DFT results

## Cu2GaTe4Zn (space group C2, no. 5)
DFT (r2SCAN) results
unit cell volume: 431.2 Å³
number of atoms in the cell: 16

## Bi2Pb2Pd (space group P4/nmm, no. 129)
optB86b-vdW results
volume of the conventional unit cell: 271.0 Å³
number of formula units Z: 2

## TiIrCoPt (space group F-43m)
DFT-PBEsol results
unit cell volume: 222.5 Å³
number of atoms in the cell: 16

## Ga2In2PSb3 (space group P3m1, no. 156)
r2SCAN+rVV10 results
conventional cell volume: 234.8 Å³
number of atoms in the cell: 8

## Mn3SnN (space group Cmcm)
DFT (r2SCAN) results
remark: doubtful: it relaxed to a cell whose proportions differ from the given one's by over 8%
unit-cell volume (Z = 4): 286.8 Å³

## Ge3Pt8Si (space group I4/mmm, no. 139)
PET-OMat-S (machine-learned potential) results
unit-cell volume: 402.0 Å³
number of atoms in the cell: 24

## ZrSeHBr (space group R3m)
r2SCAN+D3(BJ) results
volume of the unit cell (hexagonal axes, 12 atoms): 228.0 Å³

## MgPd3ScY (space group I4/mmm, no. 139)
WC results
unit cell volume: 434.6 Å³
number of atoms in the cell: 24
volume per atom: 18.11 Å³

## B13C2 (space group R-3m, no. 166)
BEEF-vdW results
volume of the conventional unit cell (hexagonal axes, 45 atoms): 336.1 Å³

## Br2Cl4PuTl2 (space group C2/m, no. 12)
r2SCAN+U results
unit-cell volume (Z = 2): 586.3 Å³

## alpha-tin monoxide (space group P4/nmm, no. 129)
vdW-DF-cx results
cell volume V: 68.84 Å³
number of formula units Z: 2

## Ag2BPt6 (space group Fm-3m, no. 225)
DFT-PBEsol results
volume of the conventional unit cell (Z = 4): 527.5 Å³

## C2HfSc (space group P63/mmc, no. 194)
DFT (r2SCAN) results
unit-cell volume: 101.2 Å³
number of formula units Z: 2

## Fe4Pd2Rh3 (space group C2/m, no. 12)
DFT (r2SCAN) results
unit cell volume (18 atoms): 246.8 Å³

## Sb (space group Im-3m)
DFT (r2SCAN) results
unit cell volume: 53.60 Å³
number of atoms in the cell: 2

## GaHfNi2 (space group Fm-3m, no. 225)
revTPSS results
volume of the conventional unit cell (16 atoms): 215.2 Å³

## lanthanum hexaboride (space group Pm-3m, no. 221)
PET-MAD-S 1.6 (machine-learned potential) results
unit-cell volume (7 atoms): 72.64 Å³

## CoTe2I (space group C2/m)
r2SCAN+rVV10 results
cell volume V (16 atoms): 424.5 Å³
volume per atom: 26.53 Å³

## AgP4Sn2Tl (space group C2, no. 5)
PET-OMat-S (machine-learned potential) results
cell volume V: 419.7 Å³
number of formula units Z: 2

## Ba2SiF8 (space group C2/m)
PBEsol+D3 results
unit cell volume (22 atoms): 353.0 Å³

## Ca2OS (space group I-42d)
DFT-PBEsol results
unit-cell volume: 320.1 Å³
number of formula units Z: 4

## Al3LiNi4 (space group P4/mmm, no. 123)
DFT (r2SCAN) results
unit-cell volume: 92.08 Å³
number of formula units Z: 1

## Tl2TiBr6 (space group C2/m)
PET-MAD-S 1.6 (machine-learned potential) results
conventional cell volume: 559.9 Å³
number of atoms in the cell: 18

## Ca2Cs2Mo2O12RbV (space group Cc, no. 9)
DFT (r2SCAN) results
volume of the unit cell (Z = 4): 1443 Å³